{"formula": "C4H8ClNO2S", "sg": "P21/c", "xc": "r2SCAN+rVV10", "field gradient Vzz (N) [×10²¹ V/m²]": -7.35, "field gradient's asymmetry (N)": 0.31, "quadrupole coupling size (N) [MHz]": 3.63, "highest NQR line (N) [MHz]": 3.01, "field gradient Vzz (S) [×10²¹ V/m²]": 26.4, "field gradient's asymmetry (S)": 0.61}
{"formula": "ordered Hg₀.₅Cd₀.₅I₂", "sg": "P-4m2", "xc": "r2SCAN+rVV10", "field gradient Vzz (Cd) [×10²¹ V/m²]": -1.23, "field gradient's asymmetry (Cd)": 0.00}
{"formula": "Pt3Sb2", "sg": "Ibam", "xc": "r2SCAN", "field gradient Vzz (Sb) [×10²¹ V/m²]": 13.7, "field gradient's asymmetry (Sb)": 0.25, "quadrupole coupling size (Sb) [MHz]": 180, "highest NQR line (Sb) [MHz]": 53.5}
{"formula": "Co₂Ga₃Zr", "sg": "P6/mmm", "xc": "r2SCAN", "field gradient Vzz (Zr) [×10²¹ V/m²]": 9.83, "field gradient's asymmetry (Zr)": 0.10, "quadrupole coupling size (Zr) [MHz]": 41.8, "highest NQR line (Zr) [MHz]": 12.5, "field gradient Vzz (Co) [×10²¹ V/m²]": 2.25, "field gradient's asymmetry (Co)": 0.24}